{"formula": "NdP5", "sg": "P21/m", "case": "(100) surface, outermost layer Nd, subsurface 3 P", "xc": "r²SCAN", "surface relaxation Δz of the outer Nd atoms (relative to the slab center, outward positive) [angstrom]": -1.29}
{"formula": "ordered Sr0.5Ca0.5N", "sg": "C2/m", "case": "(001) surface, outermost layer Ca, subsurface N", "xc": "r²SCAN", "surface relaxation Δz of the outer Ca atoms (relative to the slab center, outward positive) [angstrom]": -0.10}
{"formula": "orthorhombic perovskite HfO3Sr", "sg": "Pnma", "case": "(001) surface, outermost layer 2 O, subsurface O", "xc": "r²SCAN", "surface relaxation Δz of the outer O atoms (relative to the slab center, outward positive) [angstrom]": -0.34}
{"formula": "Ba3In4Pt4", "sg": "Immm", "case": "(001) surface, outermost layer half a plane of BaPt2, subsurface Ba", "xc": "r²SCAN", "surface relaxation Δz of the outer Ba atoms (relative to the slab center, outward positive) [angstrom]": -0.17, "surface relaxation Δz of the outer Pt atoms (relative to the slab center, outward positive) [angstrom]": -0.28}
{"formula": "UO2(IO3)2", "sg": "P21/c", "case": "(001) surface, ending in O over I, half a plane of O and O", "xc": "r²SCAN", "surface relaxation Δz of the outer O atoms (relative to the slab center, outward positive) [angstrom]": 0.11}
{"formula": "Cd2OS", "sg": "Cm", "case": "(010) surface, outermost layer Cd2OS, subsurface Cd2OS", "xc": "r²SCAN", "surface relaxation Δz of the outer S atoms (relative to the slab center, outward positive) [angstrom]": 0.38, "surface relaxation Δz of the outer O atoms (relative to the slab center, outward positive) [angstrom]": -0.28}
{"formula": "Cu2SiS3", "sg": "Cmc21", "case": "(010) surface, ending in Cu2SiS3 over Cu2SiS3", "xc": "r²SCAN", "surface relaxation Δz of the outer S atoms (relative to the slab center, outward positive) [angstrom]": 0.11, "surface relaxation Δz of the outer Si atoms (relative to the slab center, outward positive) [angstrom]": -0.74, "surface relaxation Δz of the outer Cu atoms (relative to the slab center, outward positive) [angstrom]": -0.61}
{"formula": "Ba4Cu2O7", "sg": "P21/c", "case": "(001) surface, outermost layer O, subsurface Ba, O and Cu", "xc": "r²SCAN", "surface relaxation Δz of the outer O atoms (relative to the slab center, outward positive) [angstrom]": -0.29}